crystal; symmetry; theory; compression modulus [GPa]
Au₄TaTi; P4/mmm; DFT-r2SCAN; 163